Computed values

compound & space group & functional & result \\
\hline
GaO & I4/mmm & PET-OMAD-S (machine-learned potential) & unit cell volume (8 atoms) 110.1 Å³; volume per atom 13.76 Å³ \\
MoWTe4 & P-6m2 & rev-vdW-DF2 & unit cell volume 152.4 Å³; number of atoms in the cell 6 \\